1. Ge3 Si2 Sn1 (Cc): PBE energy relative to the Imm2 order -2.761 meV/atom